At the r2SCAN+U level, orthorhombic MnY3O7 in C222_1, #20 shows a field gradient Vzz (Mn) of 3.50 ×10²¹ V/m², a field gradient's asymmetry (Mn) of 0.87, a quadrupole coupling size (Mn) of 27.9 MHz and a highest NQR line (Mn) of 7.54 MHz. According to r²SCAN, the (111) surface of Fe3Ni13 in Im-3m has a surface energy of 2.23 J/m².